First-principles data

Within PET-MAD-S 1.6+D3(BJ) (machine-learned potential), hexagonal MoSSe (space group P63mc, no. 186) is found to have a volume of the conventional unit cell of 114.8 Å³ and a number of formula units Z of 2.

Within CHGNet 0.3.0 (machine-learned potential), wurtzite ZnS is found to have a volume of the conventional unit cell of 81.15 Å³, a number of formula units Z of 2 and a volume per atom of 20.29 Å³.